We ran HSE06 on SrGa3(BO3)4 (R32) and found that its computed band gap is 0.16 eV. We ran r²SCAN on VNi2Sb (Cmcm, orthorhombic) and found that its computed band gap is 0.00 eV. When trilithium niobate (P2/c, monoclinic) is calculated with GW (G0W0 from r2SCAN), the computed band gap is 6.26 eV. We ran HSE06 on W2O11P2 (Pnnm, orthorhombic) and found that its computed band gap is 3.87 eV. When In3Sn3ReSi2O9 (R3m) is calculated with r2SCANh, the computed band gap is 2.52 eV. When Mo2NiRh (Cmmm) is calculated with HISS, the computed band gap is 0.00 eV. When Ir2AgRu4 (Imm2) (at 4 GPa) is calculated with vdW-DF3-opt2, the computed band gap is 0.00 eV. When dimolybdenum nitride (Pmmn, orthorhombic) is calculated with r²SCAN, the computed band gap is 0.00 eV. Experiment gives Mo2N (phase not stated) a band gap of 0 eV (a metal, no gap). When ThO2 (Fm-3m) is calculated with r2SCAN+rVV10, the computed band gap is 4.88 eV. Measurements on it find a band gap of 5.75 eV. When tetragonal potassium azide (I4/mcm, tetragonal) is calculated with r2SCAN+rVV10, the computed band gap is 4.67 eV. We ran HSE06+D3 on C7H3F2N (P21/m) (at 6 GPa) and found that its computed band gap is 4.03 eV. We ran HSE06 on C6H16F2N4O2 (P1) and found that its computed band gap is 6.77 eV. When YPm2Li3S6 (C2/m, monoclinic) is calculated with HSE06 (remark: 4f levels left out), the computed band gap is 2.74 eV. We ran r2SCAN+rVV10 on PbSe3 (P21/m) and found that its computed band gap is 0.30 eV. When Ca2LaNbO6 (R3) is calculated with WC, the computed band gap is 3.78 eV. When Cs2TlSbBr6 (P21/c) is calculated with r2SCAN+rVV10, the computed band gap is 1.65 eV. We ran r²SCAN on KAuCl4 (P21/c) (+2.4% uniaxial strain along [010], other dimensions held) and found that its computed band gap is 1.68 eV. We ran r2SCAN+rVV10 on MgZnSe2 (R3m) and found that its computed band gap is 2.23 eV. We ran LDA+U on BaCd2CuO4 (Amm2) and found that its computed band gap is 0.00 eV. When Ir2La6SeS3 (C2/m, monoclinic) is calculated with HSE06, the computed band gap is 0.00 eV. When iron(II) orthosilicate (I-42d, tetragonal) is calculated with HSE06, the computed band gap is 2.80 eV. We ran r²SCAN on barium cuprate (Cmcm, orthorhombic) and found that its computed band gap is 1.18 eV. We ran r²SCAN on YbFeB4 (Pbam) and found that its computed band gap is 0.00 eV. We ran r2SCAN+rVV10 on ScGeTe4 (Cmc21, orthorhombic) and found that its computed band gap is 0.00 eV.